DFT results

Task: estimate the r2SCAN result for Sc4CoNi2 in R-3m.
Answer: incompressibility 89 GPa